Task: estimate the r2SCAN+rVV10 result for BaCuSb (P63/mmc).
Answer: shear modulus 34.0 GPa, Young's modulus of elasticity 83.6 GPa, negative ratio of transverse to axial strain 0.23, calculated density 6.22 g/cc, incompressibility K 50.6 GPa and universal anisotropy index A^U 0.13

Q: What does r2SCAN+rVV10 give for La8P3SeS4 (R-3m)?
A: The shear modulus is 45.9 GPa, the Young's modulus of elasticity is 116 GPa, the negative ratio of transverse to axial strain is 0.26, the calculated density is 5.53 g/cc, the incompressibility K is 81.6 GPa and the universal anisotropy index A^U is 1.5.

Q: What does r2SCAN meta-GGA give for LaYSc4 (Cmcm)?
A: The shear modulus is 30.5 GPa, the Young's modulus of elasticity is 74.2 GPa, the negative ratio of transverse to axial strain is 0.22, the calculated density is 4.02 g/cc, the incompressibility K is 43.5 GPa and the universal anisotropy index A^U is 0.68.

Q: What does r2SCAN meta-GGA give for AgScF4 (P2_1/c)?
A: The shear modulus is 20.3 GPa, the Young's modulus of elasticity is 52.9 GPa, the negative ratio of transverse to axial strain is 0.30, the calculated density is 4.44 g/cc, the incompressibility K is 36.5 GPa and the universal anisotropy index A^U is 3.3.